Simulation summary

[DFT-r2SCAN] Mg4 Pd15 Y1 in P4/mmm, #123: 4d-projected electron count per Y site in the occupied bands = 2.0, centre of gravity of the occupied Y 4d states with respect to the Fermi energy = -2.84 eV, 4d-projected electron count per Pd site in the occupied bands = 9.4, centre of gravity of the occupied Pd 4d states with respect to the Fermi energy = -2.55 eV
[r2SCAN+U shifted to the HSE06 gap] CaFe3O(PO4)3 in P21/m: lowest photon energy with direct absorption coefficient α_dir ≥ 1 μm⁻¹ = 3.59 eV, computed excess of the optical onset over the energy gap = 0.25 eV, lowest photon energy with direct absorption coefficient α_dir ≥ 10 μm⁻¹ = 3.95 eV, α at 589 nm (direct transitions only) = 0.00 per μm, limiting efficiency of a 0.5-micrometre-thick solar cell based on the direct absorption spectrum = 0.9 %
[DFT-HSE06] wurtzite gallium(III) nitride, C-P pair (CGa–PN) (remark: C_Ga–P_N(+5) may not be converged; C_Ga–P_N can rearrange into a lower defect; shallow levels aren't counted): q_max (most positive stable charge) = 5 e
[r2SCAN+U] Br2 Cu3 F6 Ge1 in C2/m, #12: volume = 15.1 Å^3/atom